## Ir4TbB4(0 0 1) surface (P4_2/n), Ir2B2 termination above Tb
r²SCAN results
γ_surf: 2.23 J/m²

## Cu2ScAlCr8S16 (P-4m2), (110) surface
r²SCAN results
remark: may be polar
γ_surf: 0.67 J/m²

## Sc3Co2Pd (P4/mmm), (110) surface, 6.7 Å film
GGA-PBEsol results
γ_surf: 1.70 J/m²

## Li2GeO3 (Cmc21), (010) surface, ending in O over 2 Li
r²SCAN results
γ_surf: 1.05 J/m²

## NiScSi(1 0 1) surface (Pnma), NM calculation
r²SCAN results
γ_surf: 1.51 J/m²

## Pt6FeTm(1 1 1) surface (P4/mmm)
r²SCAN results
γ_surf: 1.99 J/m²

## Sm4AsS3(3 1 -1) surface (C2/m)
r²SCAN results
γ_surf: 0.69 J/m²

## UCr5P3 (P21/m), (10-1) surface, ending in U over 2 Cr
r²SCAN results
γ_surf: 1.77 J/m²